Calculations on Cu2NiZrO4 (P2/m) with r2SCAN yield a lowest Γ-point phonon frequency excluding acoustic modes (imaginary reported as negative) of 45.59 1/cm. Calculations on cubic RhTiP (F4̄3m, #216) with PET-OMat-S (machine-learned potential) yield a lowest Γ-point phonon frequency excluding acoustic modes (imaginary reported as negative) of 270.8 1/cm, an average κ_L at 300 K of 31.52 W/(m K) and a directionally averaged lattice thermal conductivity at 300 K without isotope scattering of 32.08 W/(m K). Calculations on CdZnTe2 (Pmm2) with PBEsol yield a lowest Γ-point phonon frequency excluding acoustic modes (imaginary reported as negative) of 27.76 1/cm.